Computed values

trigonal AsP (P3m1) | r²SCAN+rVV10 | arsenic 4s density of states at the Fermi energy per eV per arsenic atom: 0.011 | arsenic 4p density of states at the Fermi energy per eV per arsenic atom: 0.052 | phosphorus 3p density of states at the Fermi energy per eV per phosphorus atom: 0.060
orthorhombic Ga2CoCa (Cmcm) | r2SCAN | calcium 3d density of states at the Fermi energy per eV per calcium atom: 0.35 | cobalt 3d density of states at the Fermi energy per eV per cobalt atom: 1.26 | gallium 4s density of states at the Fermi energy per eV per gallium atom: 0.044 | gallium 4p density of states at the Fermi energy per eV per gallium atom: 0.40
cubic Co2Nb4N (Fd-3m) | r2SCAN | niobium 4d density of states at the Fermi energy per eV per niobium atom: 0.47 | cobalt 3d density of states at the Fermi energy per eV per cobalt atom: 0.89 | nitrogen 2p density of states at the Fermi energy per eV per nitrogen atom: 0.043
Sr2PdAl3 (R-3m) | r2SCAN | strontium 4d density of states at the Fermi energy per eV per strontium atom: 0.54 | palladium 4d density of states at the Fermi energy per eV per palladium atom: 0.21 | aluminum 3p density of states at the Fermi energy per eV per aluminum atom: 0.48
Zr6RuPt (I4/mmm) | r2SCAN | zirconium 4d density of states at the Fermi energy per eV per zirconium atom: 0.90 | ruthenium 4d density of states at the Fermi energy per eV per ruthenium atom: 0.94 | platinum 5d density of states at the Fermi energy per eV per platinum atom: 0.48
rhombohedral AlCuPdBa (R3m) | r2SCAN | barium 5d density of states at the Fermi energy per eV per barium atom: 0.67 | palladium 4d density of states at the Fermi energy per eV per palladium atom: 0.24 | copper 3d density of states at the Fermi energy per eV per copper atom: 0.11 | aluminum 3p density of states at the Fermi energy per eV per aluminum atom: 1.02
Fe (Cmcm) | r2SCAN | iron 3d density of states at the Fermi energy per eV per iron atom: 0.64
orthorhombic PdNi4 (Immm) | r2SCAN | nickel 3d density of states at the Fermi energy per eV per nickel atom: 1.25 | palladium 4d density of states at the Fermi energy per eV per palladium atom: 0.58
monoclinic Al4Au2Sc3 (C2/m) | r2SCAN | scandium 3d density of states at the Fermi energy per eV per scandium atom: 1.04 | gold 5d density of states at the Fermi energy per eV per gold atom: 0.12 | aluminum 3p density of states at the Fermi energy per eV per aluminum atom: 0.26
PuRhIrGe2 (I-4m2) | r2SCAN | plutonium 6d density of states at the Fermi energy per eV per plutonium atom: 0.38 | plutonium 5f density of states at the Fermi energy per eV per plutonium atom: 1.23 | rhodium 4d density of states at the Fermi energy per eV per rhodium atom: 0.25 | iridium 5d density of states at the Fermi energy per eV per iridium atom: 0.25 | germanium 4s density of states at the Fermi energy per eV per germanium atom: 0.021 | germanium 4p density of states at the Fermi energy per eV per germanium atom: 0.16
tetragonal Sn2In6Ba (P4/mmm) | r2SCAN | barium 5d density of states at the Fermi energy per eV per barium atom: 0.46 | indium 5s density of states at the Fermi energy per eV per indium atom: 0.15 | indium 5p density of states at the Fermi energy per eV per indium atom: 0.28 | tin 5s density of states at the Fermi energy per eV per tin atom: 0.062 | tin 5p density of states at the Fermi energy per eV per tin atom: 0.40
tetragonal Mo5VB4 (P4/m) | r2SCAN | vanadium 3d density of states at the Fermi energy per eV per vanadium atom: 0.91 | molybdenum 4d density of states at the Fermi energy per eV per molybdenum atom: 0.61 | boron 2p density of states at the Fermi energy per eV per boron atom: 0.084
trigonal HgAg2Rb3F9 (P-3m1) | r2SCAN | silver 4d density of states at the Fermi energy per eV per silver atom: 0.35 | mercury 5d density of states at the Fermi energy per eV per mercury atom: 0.057 | fluorine 2p density of states at the Fermi energy per eV per fluorine atom: 0.064
tetragonal Cu3Pd4As (I4/mmm) | r2SCAN | palladium 4d density of states at the Fermi energy per eV per palladium atom: 0.28 | copper 3d density of states at the Fermi energy per eV per copper atom: 0.14 | arsenic 4s density of states at the Fermi energy per eV per arsenic atom: 0.13 | arsenic 4p density of states at the Fermi energy per eV per arsenic atom: 0.52
monoclinic InAu3Mg (Cm) | r2SCAN | gold 5d density of states at the Fermi energy per eV per gold atom: 0.054 | indium 5s density of states at the Fermi energy per eV per indium atom: 0.10 | indium 5p density of states at the Fermi energy per eV per indium atom: 0.32
monoclinic In9Ir2 (P21/c) | r2SCAN | iridium 5d density of states at the Fermi energy per eV per iridium atom: 0.26 | indium 5s density of states at the Fermi energy per eV per indium atom: 0.062 | indium 5p density of states at the Fermi energy per eV per indium atom: 0.19
rhombohedral SnLa8Sb3Te4 (R-3m) | r²SCAN+rVV10 | lanthanum 5d density of states at the Fermi energy per eV per lanthanum atom: 0.61 | lanthanum 4f density of states at the Fermi energy per eV per lanthanum atom: 0.10 | tin 5s density of states at the Fermi energy per eV per tin atom: 0.002 | tin 5p density of states at the Fermi energy per eV per tin atom: 0.15 | antimony 5s density of states at the Fermi energy per eV per antimony atom: 0.002 | antimony 5p density of states at the Fermi energy per eV per antimony atom: 0.079
tetragonal AgCu3 (P4/nmm) | r2SCAN | copper 3d density of states at the Fermi energy per eV per copper atom: 0.092 | silver 4d density of states at the Fermi energy per eV per silver atom: 0.048
ScIr2Ga2 (P4/mbm) | r2SCAN | scandium 3d density of states at the Fermi energy per eV per scandium atom: 0.74 | iridium 5d density of states at the Fermi energy per eV per iridium atom: 0.33 | gallium 4s density of states at the Fermi energy per eV per gallium atom: 0.017 | gallium 4p density of states at the Fermi energy per eV per gallium atom: 0.19
YNiAl6 (P4/mmm) | r2SCAN | yttrium 4d density of states at the Fermi energy per eV per yttrium atom: 0.30 | nickel 3d density of states at the Fermi energy per eV per nickel atom: 0.081 | aluminum 3p density of states at the Fermi energy per eV per aluminum atom: 0.14
PdPt2Bi4 (C2/m) | r²SCAN+rVV10 | palladium 4d density of states at the Fermi energy per eV per palladium atom: 0.33 | platinum 5d density of states at the Fermi energy per eV per platinum atom: 0.25 | bismuth 6s density of states at the Fermi energy per eV per bismuth atom: 0.050 | bismuth 6p density of states at the Fermi energy per eV per bismuth atom: 0.51
Ni2Sn2Sb (P21/m) | r2SCAN | nickel 3d density of states at the Fermi energy per eV per nickel atom: 0.40 | tin 5s density of states at the Fermi energy per eV per tin atom: 0.083 | tin 5p density of states at the Fermi energy per eV per tin atom: 0.22 | antimony 5s density of states at the Fermi energy per eV per antimony atom: 0.046 | antimony 5p density of states at the Fermi energy per eV per antimony atom: 0.42
cubic GaZnNiMn (F-43m) | r2SCAN | manganese 3d density of states at the Fermi energy per eV per manganese atom: 0.43 | nickel 3d density of states at the Fermi energy per eV per nickel atom: 0.58 | zinc 3d density of states at the Fermi energy per eV per zinc atom: 0.008 | gallium 4s density of states at the Fermi energy per eV per gallium atom: 0.055 | gallium 4p density of states at the Fermi energy per eV per gallium atom: 0.26
orthorhombic Rh2Co3Ca2B4 (Fmmm) | r2SCAN | calcium 3d density of states at the Fermi energy per eV per calcium atom: 0.13 | cobalt 3d density of states at the Fermi energy per eV per cobalt atom: 0.61 | rhodium 4d density of states at the Fermi energy per eV per rhodium atom: 0.42 | boron 2p density of states at the Fermi energy per eV per boron atom: 0.25